Fe₂Mo₃N₆ in #162 by r2SCAN (remark: the magnetic order is undecided) -> total moment μ_tot 4.67 μB per formula unit
RaCaI₄ in #13 by HSEsol -> total moment μ_tot 0.00 μB per formula unit
Np₂C₃ in #220 by r2SCAN -> net magnetic moment per f.u. 0.00 μB
Rh6NiAl5 in Cmmm by LDA (remark: other calculations of this phase find no net moment) -> magnetic moment 0.77 μB/formula unit
Zr₂BeSi in #38 by r2SCAN -> total spin moment per formula unit 0.00 μB
RaPd₅ in #191 by r2SCAN -> net magnetic moment 0.00 μB/formula unit
AgCo₃Pd₂Se₈ in #160 by r2SCAN -> total spin moment per formula unit 0.00 μB
LaTaO₄ in #88 by HSE06 -> total spin moment 0.00 μB/formula unit
Zr₄CoPd in #97 by r2SCAN -> total spin moment 0.00 μB/formula unit
FeCoCuPb in #216 by PBE (remark: another spin order may be lower) -> magnetic moment per formula unit 4.02 μB
V₄Ru₃Rh in #123 by r2SCAN -> net magnetic moment per f.u. 0.00 μB
ScCrTaO₇ in #1 by r2SCAN+rVV10 -> net moment per formula unit 0.00 μB
CoPd2Ni9 in P4/mmm by r2SCAN (remark: another spin order may be lower) -> net magnetic moment per f.u. 9.46 μB
MgZn₃O₄ in #156 by HSE06 -> total spin moment per formula unit 0.00 μB
Mg₂AuGa in #11 by r2SCAN -> net magnetic moment per f.u. 0.00 μB
CoCu₃ in #221 by PBEsol (remark: another spin order may be lower) -> total magnetic moment 1.25 μB/formula unit
Rb₂Na₂InTi₄SbTe₈ in #8 by r2SCAN (remark: the magnetic order is undecided) -> total spin moment per formula unit 4.16 μB
Co₅PdGe₂Si in #38 by PBE (remark: another spin order may be lower) -> total spin moment 4.14 μB/formula unit
TmMn₂O₆ in #162 by r2SCAN+U (remark: 4f moments left out) -> net magnetic moment per f.u. 5.00 μB
Bi6TaO12 in R-3 by r2SCAN+rVV10 -> magnetic moment 0.00 μB/formula unit
Co₂GaGe in #225 by HSE06 -> magnetic moment 1.84 μB per formula unit
Fe₂RhCo in #123 by PW91 -> magnetic moment 8.44 μB/formula unit
K₂Na₃(CN₂)₂(N₃) in #12 by r2SCAN -> magnetic moment 0.00 μB per formula unit
hexagonal U₃O₈ by r2SCAN (remark: other calculations of this phase find no net moment) -> total spin moment 2.00 μB per formula unit